NaHgPO$_{4}$ (Cmcm) by r²SCAN => volume of the conventional unit cell 355.6 Å³, number of formula units Z 4
KDyTiO$_{4}$ (Pbcm) by r²SCAN => volume of the conventional unit cell (28 atoms) 375.5 Å³, volume per atom 13.41 Å³
WPt2Pd2 (C2/m) by EAM (force field) => volume of the conventional unit cell (Z = 2) 155.5 Å³
BaTlBi (F$\bar{4}$3m) by r2SCAN+rVV10 => volume of the conventional unit cell (12 atoms) 503.2 Å³
Y$_{4}$C$_{2}$Cl (R$\bar{3}$m) by rev-vdW-DF2 => volume of the conventional unit cell (hexagonal axes) 434.3 Å³, number of atoms in the cell 21
Ga$_{2}$SeS (P$\bar{3}$m1) by PBE+D3(BJ) => volume of the conventional unit cell 184.2 Å³, number of formula units Z 2
Ba$_{13}$Bi$_{11}$O$_{36}$ (P$\bar{1}$) by r²SCAN => volume of the conventional unit cell 1004 Å³, number of atoms in the cell 60
Fe$_{4}$Co$_{3}$Pd (Cmmm) by GGA-PBE => volume of the conventional unit cell (Z = 2) 195.6 Å³